Computed values

Task: estimate the self-consistent phonons (a learned potential corrected by r2SCAN+rVV10, on DFT's structure as the potential relaxed it when warm) result for NaIrSe2 (P63/mmc, no. 194).
Answer: dynamical stabilization temperature (SCPH, r2SCAN-corrected potential) 0.0 K, anharmonicity measure σ^A at room temperature without zero-point motion (SCPH, r2SCAN-corrected potential) 0.17, static frequency of the softest cell-doubling mode at room temperature (SCPH, r2SCAN-corrected potential) 15 cm⁻¹, static SCPH frequency of the lowest zone-center optical mode at room temperature using an r2SCAN-corrected MLIP 22 cm⁻¹, lowest static phonon frequency in the supercell at room temperature (SCPH, r2SCAN-corrected potential) 15 cm⁻¹ and S_vib (300 K, SCPH, r2SCAN-corrected MLIP) 133.2 J/(mol K)